First-principles data

- Fd-3m ZrW2(110) on R-3c LaAlO3(10-14): r2SCAN+rVV10 shortest distance across 2.03 Å, interface dipole 0.80 eV
- CsAlS$_3$ (space group Cc, #9): r2SCAN+rVV10 energy above hull 30 meV/atom, cohesive energy 3.97 eV/atom, density 2.97 g/cm³
- Sc$_3$Te$_4$ (space group Pbam, #55), point defect Br$_{Te}$ (4-fold site), on 1 of 16 sublattice sites: BLYP (remark: doubtful: it includes the strain energy of another functional's geometry) substitution energy -0.19 eV
- tilasite (CaMg(AsO$_4$)F), electron transport: r2SCAN with spin–orbit coupling Seebeck coefficient at 300 K (doping 1e+18 per cm³) -402 μV/K, Seebeck coefficient at 300 K (doping 1e+19 per cm³) -212 μV/K, Seebeck coefficient at 300 K (doping 1e+20 per cm³) -68 μV/K
- C$_{10}$H$_{16}$N$_4$O$_7$Zn (space group P$\bar{1}$, #2): r2SCAN+rVV10 theoretical band gap 3.65 eV
- Sr$_4$InSnN$_2$ (space group Amm2, #38): r2SCAN+rVV10 elastic constant (C11) 97.1 GPa, elastic constant (C12) 23.9 GPa, elastic constant (C13) 29.8 GPa, elastic constant (C22) 85.0 GPa, elastic constant (C23) 23.2 GPa, elastic constant (C33) 72.7 GPa
- FeRh2In (space group P4/mmm): SevenNet-l3i5 (machine-learned potential) (remark: doubtful: it relaxed to a cell whose proportions differ from the given one's by over 8%) lowest optical phonon at the zone centre (negative if imaginary) -37.96 cm⁻¹
- MgGa$_2$Se$_4$ (magnesium gallium selenide) (space group P$\bar{4}$2m, #111): PBEsol formation energy -0.74 eV per atom
- Nb (110) bonded to SrF$_2$ (110): r2SCAN+rVV10 with HSE06 band edges electron barrier 2.71 eV
- Sr$_2$LuInTe$_4$ (space group P2/m, #10): r2SCAN lattice constant a 7.820 Å, lattice constant b 4.598 Å, lattice constant c 8.204 Å, density 5.794 g/cm³, mean distance to the nearest neighbour 3.173 Å, β of the conventional cell 108.6 °
- Rb$_2$AgBrF$_8$ (space group Immm, #71): r2SCAN rms displacement at 298 K (Br, a) 0.130 Å, rms displacement at 298 K (Br, b) 0.130 Å, rms displacement at 298 K (Br, c) 0.112 Å, rms displacement at 298 K (F, a) 0.188 Å, rms displacement at 298 K (F, b) 0.182 Å, rms displacement at 298 K (F, c) 0.152 Å
- ordered LaMg$_{0.5}$Zn$_{1.5}$ (space group P$\bar{3}$m1, #164): r2SCAN plasma frequency 2.58 eV, rms Fermi velocity 3.14 ×10⁵ m/s, resistivity times mean free path 25.1 ×10⁻¹⁶ Ω m², lowest plasma frequency 2.42 eV, highest plasma frequency 2.88 eV, resistivity times mean free path along best axis 21.5 ×10⁻¹⁶ Ω m²
- Y2HfO5 (space group Cmcm), holes: r2SCAN with spin–orbit coupling Seebeck coefficient at 300 K (doping 1e+18 per cm³) 656 μV/K, Seebeck coefficient at 300 K (doping 1e+19 per cm³) 458 μV/K, Seebeck coefficient at 300 K (doping 1e+20 per cm³) 265 μV/K, Seebeck coefficient at 300 K (doping 1e+21 per cm³) 107 μV/K
- P-3m1 TiTe2(0001) on Fm-3m HfN(100): r2SCAN+rVV10 work of separation 1.58 J/m², shortest distance across 2.94 Å, contact potential 2.81 eV
- La2Y3Ag3 (space group Immm): r2SCAN width of hyperbolic range 0.00 eV, mean interband ε2 from 800 to 2500 nm 40
- ordered In$_{0.6}$Ga$_{0.4}$N (space group R3m, #160): r2SCAN (remark: doubtful: the gap is so narrow that the bands may be inverted) hole mass (harmonic mean over directions) 0.136 m_e
- FeTeCl$_7$ (space group P1, #1): HSE06 sizes of the largest moments within atomic spheres (Fe) 3.90 μB, sizes of the largest moments within atomic spheres (Cl) 0.19 μB
- MoTbO4F (001) surface (space group No. 14), outermost layer O, subsurface F (out of OF), O (out of OF) and Mo: r2SCAN outer atoms move out from slab middle (O) 0.09 Å
- PbNb3S6 (space group P63/mcm): r2SCAN states at the Fermi level 0.30 per eV per atom
- corundum-type Mg$_4$Ta$_2$O$_9$ (space group P$\bar{3}$c1, #165), point defect Ta$_{i}$, at the allowed chemical potentials that minimize its formation energy: r2SCAN with HSE06 band edges (remark: further charges may be stable) formation energy with Fermi level at valence band top (charge -1) 11.54 eV
- Cs$_3$Hg$_6$Tl (space group R$\bar{3}$m, #166): G0W0@r2SCAN lifetime of electrons at 2 eV by G0W0 2.65 fs, inelastic mean free path of electrons at 2 eV by G0W0 1.2 nm, inelastic mean free path of electrons at 5 eV by G0W0 0.5 nm, lifetime of holes at 2 eV by G0W0 4.7 fs, inelastic mean free path of holes at 2 eV by G0W0 2.5 nm
- Rb$_4$Ag$_3$NpBr$_{12}$ (space group Im$\bar{3}$m, #229): r2SCAN+U theoretical band gap 0.00 eV
- defect zinc-blende Si$_3$P$_4$: r2SCAN with spin–orbit coupling (remark: The undoped crystal's own electrons and holes change the coefficient by 10 μV/K or more up to 10¹⁸ per cm³ at 600 K and up to 10¹⁹ at 900 K, and the second set's often at heavier doping and lower temperature too. Those values hang on the gap, and on giving electrons and holes the same relaxation time. r2SCAN usually makes a gap too narrow. HSE06 gives these bands a gap of 1.02 eV) undoped Seebeck coefficient (600 K) 41 μV/K, undoped Seebeck coefficient (900 K) 36 μV/K
- ordered BaS$_{0.25}$Se$_{0.75}$ (space group Cmmm, #65): PBEsol theoretical smallest direct gap 1.862 eV
- LuNi$_4$Cd (110) (space group F$\bar{4}$3m, #216), terminated by half a layer of Ni, with LuNi$_2$Cd beneath: r2SCAN surface energy 2.00 J/m²
- InGaS$_3$ (space group Cmc2$_1$, #36): HSE06+D3 lowest optical phonon at the zone centre (negative if imaginary) 40.37 cm⁻¹
- ordered Mg$_{0.4}$Cd$_{0.4}$Zn$_{0.2}$S (space group Cm, #8), point defect Ag$_{Zn}$, on 1 of 5 sublattice sites: r2SCAN+D4 net spin moment of the cell 1 μB, largest spin moment on one atom 0.225 μB
- Re$_3$Pd$_5$ (space group P2/m, #10), with the lattice vectors of Mn$_3$Pd$_5$: r2SCAN density of states within about 0.4 eV of the Fermi level 1.152 states/eV per atom
- Cu2InAlS4 (space group I-42m): r2SCAN nearest neighbours (Al–S) 2.27 Å, nearest neighbours (Cu–S) 2.31 Å, nearest neighbours (In–S) 2.49 Å
- BaInVF$_6$ (space group P3m1, #156): r2SCAN+U shear modulus 20.0 GPa, Young's modulus 52.3 GPa, Poisson ratio 0.31, density 5.11 g/cm³, hydrostatic bulk modulus 44.9 GPa, universal anisotropy index 0.15
- triclinic HfZrO$_4$ (110)/cubic Ir (111) interface: r2SCAN+rVV10 (remark: an idealized interface; this method failed its lab check) inverse interface capacitance with frozen ions -0.5 m²/F, added equivalent oxide thickness with frozen ions -0.2 Å
- YZnSn (space group P63/mmc): HSE06 with spin–orbit coupling undoped conductivity over relaxation time (300 K) 110 ×10¹⁸ per Ω m s, undoped conductivity over relaxation time (600 K) 110 ×10¹⁸ per Ω m s, undoped conductivity over relaxation time (900 K) 110 ×10¹⁸ per Ω m s